Computed values

* triclinic AlClIBr in No. 1: vdW-DF3-opt1 energy of mixing from AlClBr2 and AlClI2 in the P1 structure 7.492 meV/atom